Calculated properties

| formula | symmetry | system | functional | remark | result | experimental value |
|---|---|---|---|---|---|---|
| FePd3Cu2 | P4/mmm | - | r2SCAN + spin-orbit coupling | - | total spin magnetisation (μ₀M_spin) 0.57 T | - |
| AgInSe<sub>2</sub>O<sub>8</sub> | No. 12 | - | r²SCAN | - | formation energy per atom -0.9 eV atom⁻¹ | - |
| Mn5Co2 | C2/m | - | r²SCAN | - | theoretical bandgap 0.0 eV | - |
| Cd<sub>4</sub>HgTe<sub>2</sub>Se<sub>3</sub> | No. 8 | (100)-plane biaxial strain: -1.5% | mBEEF | - | theoretical lowest direct bandgap 0.166 eV | - |
| CsHgNbCl<sub>6</sub> | No. 149 | - | r2SCAN+rVV10 | - | hole effective mass in the ab plane 11 mₑ; m<sub>h</sub>* (∥ c) 29 mₑ | - |
| Zn<sub>3</sub>In<sub>2</sub>S<sub>6</sub> | No. 156 | - | vdW-DF2 | - | formation energy per atom -0.7 eV atom⁻¹ | - |
| Cs<sub>2</sub>SrPu<sub>2</sub>O<sub>7</sub> | No. 139 | - | r2SCAN shifted to the HSE06 gap | - | real part of the refractive index at 589 nm with the electric field perpendicular to c 2.11; real part of the refractive index for E ∥ c at 589 nm 2.14 | - |
| CaSc<sub>2</sub>Te<sub>4</sub> | No. 10 | - | r2SCAN+rVV10 | - | average phonon frequency of the Ca atoms 163 cm⁻¹; average phonon frequency of the Sc atoms 181 cm⁻¹; average phonon frequency of the Te atoms 99 cm⁻¹ | - |
| SrMg<sub>2</sub>TeO<sub>6</sub> | No. 148 | at a pressure of 10 GPa | r²SCAN | - | lowest zone-center optical phonon frequency (negative if imaginary) 101.2 cm⁻¹; orientationally averaged electronic relative permittivity ε<sub>r</sub>,∞ 3.165; zero-frequency electronic refractive index (directional average) 1.779; optical anisotropy Δn (n<sub>e</sub> − n<sub>o</sub>) 0.037 | - |
| hafnium disulfide | No. 11 | - | r²SCAN | - | Bader partial charge averaged over Hf sites 2.24 e; Bader partial charge averaged over S sites -1.12 e | - |
| strontium scandate | No. 227 | T = 600 K | r²SCAN | - | lattice component of thermal conductivity (κ<sub>l</sub>) 4.0 W m⁻¹ K⁻¹; lattice thermal conductivity κ<sub>l</sub> in the absence of isotopic disorder 4.0 W m⁻¹ K⁻¹; lattice thermal conductivity at a crystallite size of 100 nm 3.3 W m⁻¹ K⁻¹; thermal diffusivity of the lattice 1.4 mm²/s; volumetric heat capacity at constant volume 2.75 MJ/(m³ K); heat-capacity-weighted mean anharmonic linewidth relative to frequency (%) 6.9 | - |
| NiCu<sub>3</sub>Ag<sub>2</sub> | No. 164 | ε_[0001] = +2%, uniaxial | PBEsol | - | lowest zone-center optical phonon frequency (negative if imaginary) 45.79 cm⁻¹ | - |
| Sr9In4 | I4/m | - | r²SCAN | - | B<sub>0</sub> 22 GPa | - |
| FeCo2CuN | P4/mmm | - | r2SCAN + spin-orbit coupling | - | MAE per unit volume -1.59 MJ/m³; E<sub>MAE</sub> -0.17 meV per magnetic atom; total spin magnetisation (μ₀M_spin) 1.29 T | - |
| TaW3Mo4 | Pmmm | - | PET-OMat-S (machine-learned potential) | - | lowest zone-center optical phonon frequency (negative if imaginary) 98.42 cm⁻¹ | - |
| C16H16CdO10S | C2 | holes | HSE06 + spin-orbit coupling | The holes are so heavy that they may hop rather than move in bands, which the calculation assumes | thermoelectric power (TEP) at 300 K with doping of 1e+18 per cubic centimetre 718 μV K⁻¹; thermoelectric power (TEP) at 300 K with doping of 1e+19 per cubic centimetre 520 μV K⁻¹; thermoelectric power (TEP) at 300 K with doping of 1e+20 per cubic centimetre 320 μV K⁻¹; thermoelectric power (TEP) at 300 K with doping of 1e+21 per cubic centimetre 106 μV K⁻¹ | - |
| sapphire (aluminum oxide) | - | (La<sub>Al</sub> + Hf<sub>Al</sub>) complex | r²SCAN | Hf_Al–La_Al(+3) may not be converged | (3+/2+) thermodynamic transition level above the valence band edge -0.48 eV | - |
| hexagonal InGaO<sub>3</sub> | No. 194 | - | r2SCAN+D4 | - | theoretical bandgap 2.3 eV | InGaO3 (β-Ga2O3 type, C2/m): band gap 3.3 eV (approximate) |
| InAl<sub>2</sub>Te<sub>3</sub> | No. 12 | - | rVV10 | - | B<sub>0</sub> 23 GPa | - |
| C<sub>32</sub>H<sub>36</sub>Cl<sub>2</sub>N<sub>4</sub>O<sub>4</sub>Ru | No. 2 | - | r2SCAN+rVV10 | - | Bader partial charge averaged over N sites -1.26 e; Bader partial charge averaged over H sites 0.10 e; Bader partial charge averaged over Ru sites 1.19 e; Bader partial charge averaged over C sites 0.21 e; Bader partial charge averaged over O sites -1.22 e; Bader partial charge averaged over Cl sites -0.63 e | - |
| MgRu<sub>2</sub>O<sub>8</sub> | No. 1 | ruthenium-99 Mössbauer spectra | r2SCAN+rVV10 | - | average isomer shift relative to Ru metal 0.74 mm/s | - |
| LaNi<sub>4</sub>Sn<sub>6</sub> | No. 42 | - | r²SCAN | - | unscreened plasma energy of the conduction electrons 3.28 eV; lowest bare plasma energy over all polarisations 3.02 eV; lowest plasmon excitation energy 14.15 eV; solar absorptance of an opaque sample 41 %; T<sub>vis</sub> of a 10 nm film 22 %; width of the hyperbolic region 0.00 eV | - |
| iron(III) niobate | No. 30 | - | r2SCAN+U | - | switching energy barrier ΔE (upper limit) 76.1 meV/atom; polar double-well depth (upper bound) 76.1 meV/atom; E<sub>nonpolar</sub> − E<sub>polar</sub> 76.1 meV/atom | - |
| NpCo2Ge2 | I4/mmm | - | PBEsol | - | net magnetization 0.8 Bohr magnetons per atom | - |
| TaTiGe<sub>2</sub>Si<sub>2</sub> | No. 38 | - | PBEsol | - | density of states within about 0.2 eV of the Fermi energy 0.511 states/eV per atom; arithmetic mean of the Voigt and Reuss shear moduli 100.8 GPa; VRH Young's modulus 248.6 GPa; isotropically averaged Drude plasma energy 4.892 eV; bulk resistivity × MFP, directional mean 11.87 10⁻¹⁶ Ω m²; Poisson's ratio (Voigt–Reuss–Hill average) 0.233 | - |
| NaSrFeF<sub>6</sub> | No. 19 | - | r2SCAN+U | - | mean onsite force constant of the sodium atoms 65 N/m; mean onsite force constant of the strontium atoms 124 N/m; mean onsite force constant of the iron atoms 353 N/m; mean onsite force constant of the fluorine atoms 105 N/m | - |
| TmWO<sub>4</sub>Cl | No. 2 | - | r²SCAN | - | root mean square displacement (RMSD) of O along the crystallographic a axis at 298 K 0.114 Å; RMS atomic displacement (O, b axis, 298 K) 0.109 Å; u<sub>rms</sub>,∥c(O, 298 K) 0.119 Å; root mean square displacement (RMSD) of Cl along the crystallographic a axis at 298 K 0.117 Å; RMS atomic displacement (Cl, b axis, 298 K) 0.124 Å; u<sub>rms</sub>,∥c(Cl, 298 K) 0.105 Å | - |
| CaNiSn | No. 12 | tin-119 Mössbauer spectra | r²SCAN | - | Sn Mössbauer isomer shift with respect to CaSnO<sub>3</sub> or SnO<sub>2</sub> 1.86 mm/s; quadrupole splitting (QS) at the Sn site 1.75 mm/s; electric field gradient V<sub>zz</sub> at Sn 18.4 ×10²¹ V/m²; η<sub>Q</sub>(Sn) 0.99 | - |
| Sr6SnO8 | Fm-3m | electrons | HSE06 + spin-orbit coupling | - | thermoelectric power (TEP) at 900 K with doping of 1e+18 per cubic centimetre -520 μV K⁻¹; thermoelectric power (TEP) at 900 K with doping of 1e+19 per cubic centimetre -323 μV K⁻¹; thermoelectric power (TEP) at 900 K with doping of 1e+20 per cubic centimetre -144 μV K⁻¹ | - |
| SrNiZn2 | Cmcm | - | r²SCAN | - | elastic constant C<sub>11</sub> 102 GPa; elastic constant C<sub>12</sub> 29.6 GPa; elastic constant C<sub>13</sub> 43.2 GPa; elastic constant C<sub>22</sub> 76.1 GPa; elastic constant C<sub>23</sub> 30.1 GPa; elastic constant C<sub>33</sub> 92.0 GPa | - |
| TlLaW<sub>2</sub>O<sub>8</sub> | No. 12 | - | r2SCAN + spin-orbit coupling | - | valence-band spin splitting 0.00 meV; valence-band spin-splitting coefficient α 0.00 eV Å; conduction-band spin splitting Δ<sub>c</sub> 0.00 meV; CB spin-splitting coefficient α 0.00 eV Å | - |
| silicon carbide | No. 216 | Co<sub>i</sub> migration, 3C, 1+ charge state, unpaired electrons: 2 | r²SCAN | - | E<sub>m</sub> (3D) 2.24 eV | - |